| Compound | Symmetry | Theory | Result | measured |
|---|---|---|---|---|
| WON | P2$_1$/m, #11 | r2SCAN | volumetric mass density 11.53 g/cc; DOS(E$_F$) 0.43 per eV per atom | - |
| LuMgRhPt | F-43m | PBEsol | volumetric mass density 12.20 g/cc; DOS(E$_F$) 0.50 per eV per atom | - |
| InCrS$_3$ | R3c, #161 | r2SCAN+rVV10 | volumetric mass density 4.55 g/cc; decomposition energy ΔE$_d$ (compound minus competing phases) 49 meV per atom; cohesive energy (E$_{coh}$) 3.99 eV per atom | - |
| metaboric acid | P2$_1$2$_1$2$_1$, #19 | r2SCAN | volumetric mass density 2.58 g/cc; decomposition energy ΔE$_d$ (compound minus competing phases) 40 meV per atom | HBO2 (I, cubic, P-43n): density = 2.486 g/cm³ |
| potassium bismuth sulfide | P6$_3$/mmc, #194 | r2SCAN+rVV10 | volumetric mass density 4.82 g/cc; cohesive energy (E$_{coh}$) 3.35 eV per atom | - |
| K$_2$CuMnCl$_6$ | Pbam, #55 | r2SCAN+rVV10 | volumetric mass density 2.96 g/cc; decomposition energy ΔE$_d$ (compound minus competing phases) 0 meV per atom; cohesive energy (E$_{coh}$) 3.42 eV per atom; DOS(E$_F$) 0.09 per eV per atom | - |
| Rb2HgS2 | Pbam | r2SCAN+rVV10 | volumetric mass density 4.53 g/cc; decomposition energy ΔE$_d$ (compound minus competing phases) -55 meV per atom; cohesive energy (E$_{coh}$) 2.72 eV per atom | - |
| W2CO2 | R-3m | r2SCAN | volumetric mass density 12.07 g/cc; decomposition energy ΔE$_d$ (compound minus competing phases) 161 meV per atom; cohesive energy (E$_{coh}$) 7.02 eV per atom; DOS(E$_F$) 0.05 per eV per atom | - |
| KAuSe | Cmcm, #63 | PBE | volumetric mass density 5.38 g/cc; decomposition energy ΔE$_d$ (compound minus competing phases) -40 meV per atom; cohesive energy (E$_{coh}$) 2.93 eV per atom | - |
| Be(NH$_2$)$_2$ | Ibam, #72 | r2SCAN+D3 | volumetric mass density 1.35 g/cc; decomposition energy ΔE$_d$ (compound minus competing phases) 15 meV per atom | - |
| BaTaO$_2$F$_3$ | P4/nmm, #129 | r2SCAN+rVV10 | volumetric mass density 7.04 g/cc; decomposition energy ΔE$_d$ (compound minus competing phases) 22 meV per atom; cohesive energy (E$_{coh}$) 6.38 eV per atom | - |
| Cs$_4$KAu$_5$ | R$\bar{3}$m, #166 | PBE | volumetric mass density 5.31 g/cc; decomposition energy ΔE$_d$ (compound minus competing phases) 18 meV per atom; cohesive energy (E$_{coh}$) 2.19 eV per atom | - |
| PrB$_2$C$_2$ | P4/mbm, #127 | r2SCAN | volumetric mass density 5.47 g/cc; decomposition energy ΔE$_d$ (compound minus competing phases) -102 meV per atom; DOS(E$_F$) 0.19 per eV per atom | - |
| Ag$_2$PdCl$_6$ | R$\bar{3}$, #148 | r2SCAN+rVV10 | volumetric mass density 4.52 g/cc; decomposition energy ΔE$_d$ (compound minus competing phases) -20 meV per atom; cohesive energy (E$_{coh}$) 2.74 eV per atom | - |
| Hf$_3$Te$_2$S$_2$Br$_4$ | C2/m, #12 | r2SCAN+rVV10 | volumetric mass density 6.08 g/cc; decomposition energy ΔE$_d$ (compound minus competing phases) 26 meV per atom; cohesive energy (E$_{coh}$) 4.83 eV per atom | - |
| In6MoO12 | R-3 | r2SCAN | volumetric mass density 6.94 g/cc; decomposition energy ΔE$_d$ (compound minus competing phases) 32 meV per atom; cohesive energy (E$_{coh}$) 4.72 eV per atom | - |
| KNaSe$_3$ | Cmc2$_1$, #36 | PBE | volumetric mass density 3.46 g/cc; decomposition energy ΔE$_d$ (compound minus competing phases) 27 meV per atom; cohesive energy (E$_{coh}$) 2.68 eV per atom | - |
| V6WRe | Pm-3 | r2SCAN | volumetric mass density 10.07 g/cc; decomposition energy ΔE$_d$ (compound minus competing phases) 105 meV per atom; cohesive energy (E$_{coh}$) 5.51 eV per atom; DOS(E$_F$) 1.12 per eV per atom | - |
| Mn$_6$Fe$_3$Se$_{10}$ | P2, #3 | r2SCAN | volumetric mass density 4.48 g/cc; cohesive energy (E$_{coh}$) 3.77 eV per atom | - |
| Tl4BaV2O8 | Cmc21 | r2SCAN+rVV10 | volumetric mass density 6.84 g/cc; decomposition energy ΔE$_d$ (compound minus competing phases) 36 meV per atom; cohesive energy (E$_{coh}$) 5.05 eV per atom | - |
| TiNbRu$_2$ | P4/mmm, #123 | PBEsol | volumetric mass density 9.645 g/cc; nearest-neighbor distance averaged over all atoms 2.652 Å; unit cell dimension a 3.057 Å; c-axis length 6.318 Å; Ti-site bond length averaged over the 8 nearest neighbours 2.626 Å | - |
| BeAs$_2$O$_6$ | I$\bar{4}$2m, #121 | r2SCAN | volumetric mass density 2.75 g/cc; decomposition energy ΔE$_d$ (compound minus competing phases) 17 meV per atom; cohesive energy (E$_{coh}$) 4.57 eV per atom | - |
| ScIrSb | Pnma, #62 | r2SCAN | volumetric mass density 10.25 g/cc; cohesive energy (E$_{coh}$) 5.45 eV per atom; DOS(E$_F$) 0.42 per eV per atom | - |
| iron(II) aluminate | I4$_1$/amd, #141 | r2SCAN+U | volumetric mass density 4.26 g/cc; decomposition energy ΔE$_d$ (compound minus competing phases) -8 meV per atom | FeAl2O4 (spinel, Fd-3m): density = 4.256 g/cm³ (X-ray) |